Simulation summary

[r²SCAN] Ca2Pd2Ge in Fdd2, orthorhombic: stiffness matrix element C44 = 20.3 GPa, stiffness matrix element C55 = 34.0 GPa, stiffness matrix element C66 = 34.0 GPa
[r2SCAN+rVV10] Ca2ScHfSb4 in P2/m, monoclinic: stiffness matrix element C46 = 20.4 GPa
[r²SCAN] ScZn3P3 in P63/mmc, hexagonal: stiffness matrix element C11 = 184 GPa, stiffness matrix element C12 = 71.2 GPa, stiffness matrix element C13 = 34.2 GPa, stiffness matrix element C33 = 149 GPa, stiffness matrix element C44 = 37.9 GPa
[r²SCAN] RhPdZnSn in I-4m2, tetragonal: stiffness matrix element C11 = 189 GPa, stiffness matrix element C12 = 153 GPa, stiffness matrix element C13 = 156 GPa, stiffness matrix element C33 = 188 GPa, stiffness matrix element C44 = 68.7 GPa, stiffness matrix element C66 = 59.7 GPa